Simulation summary

HfTi₄N₄ (I4/m, no. 87) was studied in r²SCAN, where its width of hyperbolic range equals 0.00 eV and its mean interband ε2 from 800 to 2500 nm equals 39.
YScAsSe (R3m, no. 160) was studied in r²SCAN, where its width of hyperbolic range equals 0.45 eV and its mean interband ε2 from 800 to 2500 nm equals 6.7.
CaScZn₁₇ (R3m, no. 160) was studied in r²SCAN, where its width of hyperbolic range equals 0.00 eV and its mean interband ε2 from 800 to 2500 nm equals 57.
Ca2RhPt3Ga4 (P-4m2) was studied in r²SCAN, where its width of hyperbolic range equals 0.00 eV and its mean interband ε2 from 800 to 2500 nm equals 46.
Within r²SCAN, Zn17Ga2 (R-3m) is found to have a width of hyperbolic range of 0.00 eV and a mean interband ε2 from 800 to 2500 nm of 104.
AuSn2S (R-3m) was studied in r²SCAN, where its width of hyperbolic range equals 0.00 eV and its mean interband ε2 from 800 to 2500 nm equals 38.
Within r2SCAN+rVV10, TaS₃ (P2₁/m, no. 11) is found to have a width of hyperbolic range of 1.39 eV and a mean interband ε2 from 800 to 2500 nm of 4.1.
Within r²SCAN, Sr2Au4In5 (Immm) is found to have a width of hyperbolic range of 0.00 eV and a mean interband ε2 from 800 to 2500 nm of 55.
Within r2SCAN+rVV10, Ca₂GaBi₂ (Cmc2₁, no. 36) is found to have a width of hyperbolic range of 0.55 eV and a mean interband ε2 from 800 to 2500 nm of 5.7.
Within r²SCAN, TaNb4Au (P2/m) is found to have a width of hyperbolic range of 0.00 eV and a mean interband ε2 from 800 to 2500 nm of 62.
Within r²SCAN, Mg2ZnAl (Amm2) is found to have a width of hyperbolic range of 0.00 eV and a mean interband ε2 from 800 to 2500 nm of 40.
Within r²SCAN, Ta₄C₂PS (P6̄m2, no. 187) is found to have a width of hyperbolic range of 0.00 eV and a mean interband ε2 from 800 to 2500 nm of 46.
Y₄ZrRh₅ (P4/mmm, no. 123) was studied in r²SCAN, where its width of hyperbolic range equals 0.00 eV and its mean interband ε2 from 800 to 2500 nm equals 32.
Within r²SCAN, ZrNi₄Zn₈ (I4/mmm, no. 139) is found to have a width of hyperbolic range of 0.00 eV and a mean interband ε2 from 800 to 2500 nm of 48.
Zr₂Ag₃ (P4/nmm, no. 129) was studied in r²SCAN, where its width of hyperbolic range equals 0.00 eV and its mean interband ε2 from 800 to 2500 nm equals 28.
Within r2SCAN+rVV10, AuIn₆Bi₂ (P2/m, no. 10) is found to have a width of hyperbolic range of 0.00 eV and a mean interband ε2 from 800 to 2500 nm of 55.
La₂Pt₄InGa₃ (P4̄m2, no. 115) was studied in r²SCAN, where its width of hyperbolic range equals 0.00 eV and its mean interband ε2 from 800 to 2500 nm equals 39.
Within r²SCAN, Ni₂Pd₂Zn₃ (R3̄m, no. 166) is found to have a width of hyperbolic range of 0.00 eV and a mean interband ε2 from 800 to 2500 nm of 34.
TeSe (Cmcm, no. 63) was studied in r2SCAN+rVV10, where its width of hyperbolic range equals 0.21 eV and its mean interband ε2 from 800 to 2500 nm equals 70.
Within r²SCAN, BaCaGa₃ (Cmcm, no. 63) is found to have a width of hyperbolic range of 0.00 eV and a mean interband ε2 from 800 to 2500 nm of 20.
Ba₃Mg₇Zn₂ (R3̄m, no. 166) was studied in r²SCAN, where its width of hyperbolic range equals 0.00 eV and its mean interband ε2 from 800 to 2500 nm equals 40.
Within r²SCAN, La₂Pd₃Al₄Ge (P4̄m2, no. 115) is found to have a width of hyperbolic range of 0.00 eV and a mean interband ε2 from 800 to 2500 nm of 39.
Within r²SCAN, La2Pt5Ga3 (Ibam) is found to have a width of hyperbolic range of 0.00 eV and a mean interband ε2 from 800 to 2500 nm of 43.
PrNi₉Si₂ (I4₁/amd, no. 141) was studied in r²SCAN, where its width of hyperbolic range equals 0.00 eV and its mean interband ε2 from 800 to 2500 nm equals 59.
Within r2SCAN+rVV10, Cs₂KTe₃ (Cmcm, no. 63) is found to have a width of hyperbolic range of 2.02 eV and a mean interband ε2 from 800 to 2500 nm of 0.09.
Sr₂Pd₄Ge₃Si (P4̄m2, no. 115) was studied in r²SCAN, where its width of hyperbolic range equals 0.00 eV and its mean interband ε2 from 800 to 2500 nm equals 37.
Within r²SCAN, Au₃Al (Pmmn, no. 59) is found to have a width of hyperbolic range of 0.00 eV and a mean interband ε2 from 800 to 2500 nm of 28.
Within r²SCAN, SrScAu₂ (P4/mmm, no. 123) is found to have a width of hyperbolic range of 0.00 eV and a mean interband ε2 from 800 to 2500 nm of 25.
Within r²SCAN, LaMgPt₄Ga₂ (R3̄m, no. 166) is found to have a width of hyperbolic range of 0.00 eV and a mean interband ε2 from 800 to 2500 nm of 48.
YCo₂P₂ (P3̄m1, no. 164) was studied in r²SCAN, where its width of hyperbolic range equals 0.00 eV and its mean interband ε2 from 800 to 2500 nm equals 20.
Y₄AgIn (P4/mmm, no. 123) was studied in r²SCAN, where its width of hyperbolic range equals 0.00 eV and its mean interband ε2 from 800 to 2500 nm equals 30.
Ni₄IrZn₃ (Pmma, no. 51) was studied in r²SCAN, where its width of hyperbolic range equals 0.00 eV and its mean interband ε2 from 800 to 2500 nm equals 65.